Boltzmann transport with scattering in proportion to the density of states (r2SCAN's bands fitted to HSE06's, with spin-orbit coupling) run on Co4LaSb9Sn3 [R3, rhombohedral], temperature: 300, bands: hse06, doping: 19 finished: S (n_e = 10¹⁹ cm⁻³, T = 300 K, τ⁻¹ ∝ DOS) = -265 μV/K, Seebeck coefficient at 300 K and a hole concentration of 10¹⁹ cm⁻³ (scattering rate proportional to the DOS) = 25 μV/K